[DFT (PBEsol)] Mg2IrCu3 [R-3m, No. 166]: conventional cell volume (hexagonal axes, Z = 3) = 258.1 Å³, volume per atom = 14.34 Å³
[DFT (r2SCAN)] Ba2SbH [P4/nmm, No. 129]: cell volume V (Z = 2) = 258.0 Å³
[PET-MAD-S 1.6 (machine-learned potential)] HgZnSSe [R3m, No. 160]: cell volume (hexagonal axes) = 292.2 Å³, number of formula units Z = 3
[r2SCAN+U] FeTi2MoO7 [P-1, No. 2]: cell volume (22 atoms) = 240.9 Å³
[DFT (r2SCAN)] Rb3(SeO4)2 [C2/m, No. 12]: cell volume V (Z = 2) = 468.5 Å³
[DFT (r2SCAN)] TiIr4Al3 [P4/mmm, No. 123]: unit-cell volume = 111.3 Å³, number of formula units Z = 1
[PET-MAD-S 1.6 (machine-learned potential)] ZnHF [F-43m, No. 216]: volume of the conventional unit cell (Z = 4) = 116.5 Å³, volume per atom = 9.707 Å³
[DFT (PBEsol)] W3Ag [Pm-3m, No. 221]: unit-cell volume (Z = 1) = 62.53 Å³, volume per atom = 15.63 Å³
[DFT (PBEsol)] NbCr4Mo2 [R-3m, No. 166]: unit cell volume (hexagonal axes) = 279.5 Å³, number of atoms in the cell = 21
[DFT (PBEsol)] MnFeCo2Pt4 [Pmm2]: volume of the conventional unit cell (Z = 1) = 106.2 Å³
[DFT (PBE)] Ga3Al2Sb5 [R3m, No. 160]: unit cell volume (hexagonal axes) = 903.3 Å³, number of formula units Z = 3
[HSE06+D3] C8H7BrO2 [P-1, No. 2]: unit-cell volume = 389.7 Å³, number of formula units Z = 2, volume per atom = 10.82 Å³